Nb₅Ge₃ (space group #140); revTPSS; net magnetic moment 0.00 μB per formula unit
Sr₃NiNb₂O₉ (strontium nickel niobate) (space group #164); HSE (remark: other calculations of this phase find no net moment); total magnetic moment per formula unit 2.00 μB
Cu₃Ga₂Cr₁₂Se₂₄ (space group #119); r²SCAN; net moment per formula unit 33.37 μB
CuAl₂Si₂O₇F₂ (space group #62); r²SCAN; magnetic moment 0.00 μB/formula unit
Cr3Al (space group Fm-3m); DFT-LDA (remark: doubtful); magnetic moment 2.70 μB/formula unit
ZrVO₄ (space group #26); r²SCAN (remark: another spin order may be lower); magnetic moment per formula unit 1.00 μB
MgBr₂ (magnesium dibromide) (space group #164); r2SCAN+rVV10; total magnetic moment per formula unit 0.00 μB
AgCu2TaTe2S2 (space group Cmm2); r²SCAN; net moment per formula unit 0.00 μB
LaPO4 (space group P6222); r²SCAN; total magnetic moment 0.00 μB per formula unit
Tl₂Ba₃O₆ (space group #139); r²SCAN; total spin moment 0.00 μB/formula unit
Na₅InO₄ (space group #18); r²SCAN; magnetic moment 0.00 μB/formula unit
Sc₃CoAl₃Ge₂ (space group #189); r²SCAN; total magnetic moment per formula unit 0.00 μB
Fe₃MoO₆ (space group #146); r2SCAN+U (remark: the magnetic order is undecided); total magnetic moment 0.00 μB per formula unit
Eu₂Ga₃Ge (space group #187); r²SCAN; magnetic moment per formula unit 0.00 μB
TaGa (space group #63); r²SCAN; magnetic moment 0.00 μB/formula unit
Co₃Pt₂ (space group #43); r²SCAN; net magnetic moment 6.89 μB/formula unit
Ni₅Ag₃ (space group #65); DFT-LDA; net magnetic moment 1.77 μB per formula unit
Bi₂TaO₅ (space group #2); r2SCAN+rVV10; M_tot 0.00 μB per formula unit
RbPb2BiSe4 (space group R-3m); r2SCAN+rVV10; total magnetic moment 0.00 μB per formula unit
BiTiF6 (space group R-3); DFT-LDA (remark: another spin order may be lower); magnetic moment per formula unit 1.00 μB
Fe3Ni (space group Fm-3m); DFT-LDA; magnetic moment 7.85 μB per formula unit
Fe₃Co₂ (space group #164); DFT-LDA (remark: another spin order may be lower); net moment per formula unit 11.01 μB
NiRhCu₂ZnAl₃ (space group #160); HSEsol; total magnetic moment 0.00 μB per formula unit
HfVTi₂O₈ (space group #35); GGA-PBE (remark: another spin order may be lower); magnetic moment per formula unit 1.00 μB
ScNi₂ (space group #227); r2SCAN+rVV10; total spin moment per formula unit 0.00 μB
BeAlON (space group P63mc); r²SCAN; net magnetic moment per f.u. 0.00 Bohr magnetons
CaNpTcO₆ (space group #163); r²SCAN; M_tot 4.00 μB per formula unit
Fe2Ti4N3 (space group P4/mmm); GGA-PBEsol; magnetic moment 0.00 μB per formula unit
LaBeSi (space group #194); r²SCAN; M_tot 0.56 μB per formula unit
NaAgSe (space group #129); r2SCAN+rVV10; M_tot 0.00 μB per formula unit
SrRuO₃ (monostrontium ruthenate) (space group #140); vdW-DF-C09; M_tot 1.51 μB per formula unit
Cu3S2 (space group R32); r²SCAN; total spin moment per formula unit 0.84 μB